DFT-r2SCAN predicts that Sc₈Ta [No. 139] has a worst-axis ρ0λ of 39.2 ×10⁻¹⁶ Ω m². DFT-r2SCAN predicts that VRhGa [No. 189] has a worst-axis ρ0λ of 58.9 ×10⁻¹⁶ Ω m². DFT-r2SCAN gives BaAuGa₂Sn [No. 107] a worst-axis ρ0λ of 32.0 ×10⁻¹⁶ Ω m². r²SCAN+rVV10 gives BaAgS₅ [No. 15] a worst-axis ρ0λ of 584 ×10⁻¹⁶ Ω m². DFT-r2SCAN predicts that Ta6W5Mn [Immm] has a worst-axis ρ0λ of 14.7 ×10⁻¹⁶ Ω m². DFT-r2SCAN gives Mn₁₅Co₄Ga [No. 123] a worst-axis ρ0λ of 23.7 ×10⁻¹⁶ Ω m² and a charge-current spin polarization Pj of 33 %. DFT-r2SCAN gives TiNi₆Zn₅ [No. 10] a worst-axis ρ0λ of 26.9 ×10⁻¹⁶ Ω m². DFT-r2SCAN predicts that La2Pt6AlSi [Pmmn] has a worst-axis ρ0λ of 26.9 ×10⁻¹⁶ Ω m². DFT-r2SCAN gives CaCuGa₆ [No. 123] a worst-axis ρ0λ of 26.0 ×10⁻¹⁶ Ω m². DFT-r2SCAN gives In₁₂Ga₇Sn [No. 148] a worst-axis ρ0λ of 12.9 ×10⁻¹⁶ Ω m². DFT-r2SCAN gives La2Mg16Rh [R3m] a worst-axis ρ0λ of 33.0 ×10⁻¹⁶ Ω m². DFT-r2SCAN gives LaNi₄As₃ [No. 123] a worst-axis ρ0λ of 18.5 ×10⁻¹⁶ Ω m². DFT-r2SCAN gives SrIrPdGe₂ [No. 129] a worst-axis ρ0λ of 29.2 ×10⁻¹⁶ Ω m². DFT-r2SCAN predicts that Sc₂NbMn₅B₂ [No. 127] has a worst-axis ρ0λ of 44.4 ×10⁻¹⁶ Ω m² and a charge-current spin polarization Pj of 38 %. DFT-r2SCAN gives YNpAs2 [P4/mmm] a worst-axis ρ0λ of 85.5 ×10⁻¹⁶ Ω m². DFT-r2SCAN gives FeIr₂Al₈ [No. 71] a worst-axis ρ0λ of 50.6 ×10⁻¹⁶ Ω m². DFT-r2SCAN predicts that YZn₃ [No. 63] has a worst-axis ρ0λ of 19.7 ×10⁻¹⁶ Ω m². DFT-r2SCAN gives CaZr2Zn3 [P4/mmm] a worst-axis ρ0λ of 56.3 ×10⁻¹⁶ Ω m². DFT-r2SCAN gives Cu2Ag [I4/mmm] a worst-axis ρ0λ of 9.01 ×10⁻¹⁶ Ω m². DFT-r2SCAN gives Hf₂CoRu₅B₂ [No. 127] a worst-axis ρ0λ of 27.1 ×10⁻¹⁶ Ω m² and a charge-current spin polarization Pj of 33 %. DFT-r2SCAN predicts that NbFeB [No. 62] has a worst-axis ρ0λ of 34.5 ×10⁻¹⁶ Ω m² and a charge-current spin polarization Pj of -27 %. DFT-r2SCAN gives Au₂In₃Ga [No. 115] a worst-axis ρ0λ of 12.6 ×10⁻¹⁶ Ω m². DFT-r2SCAN predicts that La8RuAl2 [C2/m] has a worst-axis ρ0λ of 33.4 ×10⁻¹⁶ Ω m². DFT-r2SCAN gives Sr₂Au₄Zn₃Si [No. 115] a worst-axis ρ0λ of 46.4 ×10⁻¹⁶ Ω m². DFT-r2SCAN gives CaAu₃ [No. 194] a worst-axis ρ0λ of 13.3 ×10⁻¹⁶ Ω m². DFT-r2SCAN gives FePd₉Sb₂ [No. 123] a worst-axis ρ0λ of 27.8 ×10⁻¹⁶ Ω m² and a charge-current spin polarization Pj of -11 %. DFT-r2SCAN gives EuNi₅ [No. 191] a worst-axis ρ0λ of 11.0 ×10⁻¹⁶ Ω m² and a charge-current spin polarization Pj of -27 %. DFT-r2SCAN gives Ca2Rh4AgSb3 [P-4m2] a worst-axis ρ0λ of 21.5 ×10⁻¹⁶ Ω m². r²SCAN+rVV10 gives CaSb₂ [No. 63] a worst-axis ρ0λ of 103 ×10⁻¹⁶ Ω m². DFT-r2SCAN predicts that Ru₅PtAl₆ [No. 71] has a worst-axis ρ0λ of 11.6 ×10⁻¹⁶ Ω m². DFT-r2SCAN gives BaPd₃Sb [No. 74] a worst-axis ρ0λ of 38.0 ×10⁻¹⁶ Ω m². DFT-r2SCAN gives HfSi [Cmcm] a worst-axis ρ0λ of 24.6 ×10⁻¹⁶ Ω m².